the potassium lithium gadolinium hydride K2LiGdH6 (Fm-3m, no. 225) was studied in an estimate of Ce³⁺'s light (r2SCAN+U ΔSCF and a learned potential's force constants) (remark: in a strongly distorted host), where its estimated Ce³⁺ Stokes shift equals 0.35 eV and its est. emission FWHM per band (Ce³⁺ doublet, 300 K) equals 326 meV.